According to r²SCAN with spin–orbit coupling, Ge5SeTe4 (space group C2/m) (remark: The undoped crystal's own electrons and holes change the coefficient by 10 μV/K or more up to 10¹⁸ per cm³ at 300 K, up to 10¹⁹ at 600 K and up to 10²⁰ at 900 K, and the second set's often at heavier doping and lower temperature too. Those values hang on the gap, and on giving electrons and holes the same relaxation time. r2SCAN usually makes a gap too narrow. HSE06 gives these bands a gap of 0.28 eV) has an intrinsic electrical conductivity in the most conductive direction divided by the relaxation time at 300 K of 0.93 ×10¹⁸ per Ω m s, an intrinsic electrical conductivity in the most conductive direction divided by the relaxation time at 600 K of 5.5 ×10¹⁸ per Ω m s, an intrinsic electrical conductivity in the most conductive direction divided by the relaxation time at 900 K of 15 ×10¹⁸ per Ω m s, an undoped σ/τ along the second-best conducting axis at 300 K of 0.68 ×10¹⁸ per Ω m s, an undoped σ/τ along the second-best conducting axis at 600 K of 3.8 ×10¹⁸ per Ω m s and an undoped σ/τ along the second-best conducting axis at 900 K of 11 ×10¹⁸ per Ω m s. According to HSE06 with spin–orbit coupling, As4Ga4HgSe (space group R3m) has an a-axis electrical conductivity per relaxation time σ/τ of the undoped material at 600 K of 0.00040 ×10¹⁸ per Ω m s, an a-axis electrical conductivity per relaxation time σ/τ of the undoped material at 900 K of 0.014 ×10¹⁸ per Ω m s, a σ_cc/τ at zero doping and T = 600 K of 0.00037 ×10¹⁸ per Ω m s and a σ_cc/τ at zero doping and T = 900 K of 0.013 ×10¹⁸ per Ω m s. According to HSE06 with spin–orbit coupling, Ge4Se3Te (space group Pmn2_1) has an intrinsic σ/τ at 600 K of 0.0043 ×10¹⁸ per Ω m s and an intrinsic σ/τ at 900 K of 0.11 ×10¹⁸ per Ω m s. At the HSE06 with spin–orbit coupling level, copper indium disulfide (CuInS2) (space group Pna2_1) shows an intrinsic σ/τ at 900 K of 0.0036 ×10¹⁸ per Ω m s. At the r²SCAN with spin–orbit coupling level, kesterite Ag2SnTe4Zn (remark: The undoped crystal's own electrons and holes change the coefficient by 10 μV/K or more up to 10¹⁹ per cm³ at 600 K and up to 10¹⁹ at 900 K, and the second set's often at heavier doping and lower temperature too. Those values, of which some even have their sign reversed, hang on the gap, and on giving electrons and holes the same relaxation time. r2SCAN usually makes a gap too narrow. HSE06 gives these bands a gap of 0.69 eV) shows an intrinsic σ/τ at 300 K of 0.0034 ×10¹⁸ per Ω m s, an intrinsic σ/τ at 600 K of 0.14 ×10¹⁸ per Ω m s and an intrinsic σ/τ at 900 K of 0.71 ×10¹⁸ per Ω m s. At the r²SCAN with spin–orbit coupling level, Bi2OS2 (space group P4/nmm) (remark: The undoped crystal's own electrons and holes change the coefficient by 10 μV/K or more up to 10¹⁸ per cm³ at 600 K and up to 10¹⁹ at 900 K, and the second set's often at heavier doping and lower temperature too. Those values, of which some even have their sign reversed, hang on the gap, and on giving electrons and holes the same relaxation time. r2SCAN usually makes a gap too narrow. HSE06 gives these bands a gap of 0.64 eV) shows an a-axis electrical conductivity per relaxation time σ/τ of the undoped material at 300 K of 0.00090 ×10¹⁸ per Ω m s, an a-axis electrical conductivity per relaxation time σ/τ of the undoped material at 600 K of 0.22 ×10¹⁸ per Ω m s and an a-axis electrical conductivity per relaxation time σ/τ of the undoped material at 900 K of 1.6 ×10¹⁸ per Ω m s. At the HSE06 with spin–orbit coupling level, PtRb2Te2 (space group Immm) shows an a-axis electrical conductivity per relaxation time σ/τ of the undoped material at 900 K of 0.0018 ×10¹⁸ per Ω m s, a ratio of b-axis electrical conductivity to relaxation time at 900 K without doping of 0.0016 ×10¹⁸ per Ω m s and a σ_cc/τ at zero doping and T = 900 K of 3.3e-05 ×10¹⁸ per Ω m s. At the r²SCAN with spin–orbit coupling level, SeTe (space group P1) (remark: The undoped crystal's own electrons and holes change the coefficient by 10 μV/K or more up to 10¹⁸ per cm³ at 600 K and up to 10¹⁹ at 900 K, and the second set's often at heavier doping and lower temperature too. Those values hang on the gap, and on giving electrons and holes the same relaxation time. r2SCAN usually makes a gap too narrow. HSE06 gives these bands a gap of 0.86 eV) shows an intrinsic electrical conductivity in the most conductive direction divided by the relaxation time at 300 K of 7.4e-05 ×10¹⁸ per Ω m s, an intrinsic electrical conductivity in the most conductive direction divided by the relaxation time at 600 K of 0.045 ×10¹⁸ per Ω m s, an intrinsic electrical conductivity in the most conductive direction divided by the relaxation time at 900 K of 0.57 ×10¹⁸ per Ω m s, an undoped σ/τ along the second-best conducting axis at 300 K of 4.1e-05 ×10¹⁸ per Ω m s, an undoped σ/τ along the second-best conducting axis at 600 K of 0.024 ×10¹⁸ per Ω m s and an undoped σ/τ along the second-best conducting axis at 900 K of 0.29 ×10¹⁸ per Ω m s. According to HSE06 hybrid DFT, SmMgIn (space group P-62m) has an a-axis electrical conductivity per relaxation time σ/τ of the undoped material at 300 K of 29 ×10¹⁸ per Ω m s, an a-axis electrical conductivity per relaxation time σ/τ of the undoped material at 600 K of 29 ×10¹⁸ per Ω m s, an a-axis electrical conductivity per relaxation time σ/τ of the undoped material at 900 K of 31 ×10¹⁸ per Ω m s, a σ_cc/τ at zero doping and T = 300 K of 97 ×10¹⁸ per Ω m s, a σ_cc/τ at zero doping and T = 600 K of 97 ×10¹⁸ per Ω m s and a σ_cc/τ at zero doping and T = 900 K of 97 ×10¹⁸ per Ω m s. According to HSE06 with spin–orbit coupling, ZnSnAs2 (space group R3m) has an intrinsic σ/τ at 300 K of 0.31 ×10¹⁸ per Ω m s, an intrinsic σ/τ at 600 K of 1.3 ×10¹⁸ per Ω m s and an intrinsic σ/τ at 900 K of 3.0 ×10¹⁸ per Ω m s. According to HSE06 with spin–orbit coupling, Ca2W3O8 (space group Cm) has an intrinsic σ/τ at 900 K of 7.2e-05 ×10¹⁸ per Ω m s. At the r²SCAN with spin–orbit coupling level, Bi2S2Se (space group R-3m) (remark: The undoped crystal's own electrons and holes change the coefficient by 10 μV/K or more up to 10¹⁹ per cm³ at 600 K and up to 10²⁰ at 900 K, and the second set's often at heavier doping and lower temperature too. Those values, of which some even have their sign reversed, hang on the gap, and on giving electrons and holes the same relaxation time. r2SCAN usually makes a gap too narrow. HSE06 gives these bands a gap of 0.62 eV) shows an a-axis electrical conductivity per relaxation time σ/τ of the undoped material at 300 K of 0.00093 ×10¹⁸ per Ω m s, an a-axis electrical conductivity per relaxation time σ/τ of the undoped material at 600 K of 0.17 ×10¹⁸ per Ω m s, an a-axis electrical conductivity per relaxation time σ/τ of the undoped material at 900 K of 1.2 ×10¹⁸ per Ω m s, a σ_cc/τ at zero doping and T = 300 K of 0.00019 ×10¹⁸ per Ω m s, a σ_cc/τ at zero doping and T = 600 K of 0.036 ×10¹⁸ per Ω m s and a σ_cc/τ at zero doping and T = 900 K of 0.25 ×10¹⁸ per Ω m s. According to HSE06 with spin–orbit coupling, PdSiZr (space group Pnma) has a σ_cc/τ at zero doping and T = 300 K of 16 ×10¹⁸ per Ω m s, a σ_cc/τ at zero doping and T = 600 K of 22 ×10¹⁸ per Ω m s and a σ_cc/τ at zero doping and T = 900 K of 29 ×10¹⁸ per Ω m s. According to HSE06 with spin–orbit coupling, Pb2Bi2Se5 (space group P-3m1) has an intrinsic σ/τ at 300 K of 0.0020 ×10¹⁸ per Ω m s, an intrinsic σ/τ at 600 K of 0.13 ×10¹⁸ per Ω m s and an intrinsic σ/τ at 900 K of 0.73 ×10¹⁸ per Ω m s. At the HSE06 with spin–orbit coupling level, CuHfKS3 (space group Cmcm) shows an a-axis electrical conductivity per relaxation time σ/τ of the undoped material at 900 K of 0.0011 ×10¹⁸ per Ω m s and a σ_cc/τ at zero doping and T = 900 K of 0.00022 ×10¹⁸ per Ω m s. At the r²SCAN with spin–orbit coupling level, 2H-molybdenum(IV) selenide (remark: The undoped crystal's own electrons and holes change the coefficient by 10 μV/K or more up to 10¹⁸ per cm³ at 900 K, and the second set's often at heavier doping and lower temperature too. Those values hang on the gap, and on giving electrons and holes the same relaxation time. r2SCAN usually makes a gap too narrow. HSE06 gives these bands a gap of 1.46 eV) shows an intrinsic σ/τ at 600 K of 0.00033 ×10¹⁸ per Ω m s and an intrinsic σ/τ at 900 K of 0.019 ×10¹⁸ per Ω m s.